DFT results

RbSc4Zr3N8 (space group P63/mmc)
functional: r²SCAN
V/N: 12.7 Å³ per atom